Computed values

When monoclinic K₆Au₂HgO in C2/m, no. 12 is calculated with DFT-r2SCAN, the reflectance at 450 nm is 23 %, the reflectance at 550 nm is 18 %, the reflectance at 633 nm is 20 % and the reflectance at 650 nm is 20 %. When tetragonal FeCo₁₄Ge in P4/mmm, no. 123 is calculated with r2SCAN + spin-orbit coupling, the spin magnetization is 1.83 T.